DFT results

Formula, Symmetry, System, Theory, Strain energy per atom [meV per atom], Mean biaxial stress (tension positive) [GPa]
trigonal HfSeTe, "P3m1, No. 156", "(0001)-plane biaxial strain: +3%, cell clamped out of plane", optB88-vdW, 16.16, 2.990